| crystal | space group | theory | remark | mixing energy relative to Al<sub>2</sub>CO and Ga<sub>2</sub>CO in the P-4m2 structure [meV atom⁻¹] |
|---|---|---|---|---|
| AlGaCO | Pmm2 | MS2 | doubtful: it includes the strain energy of another functional's geometry | -8.870 |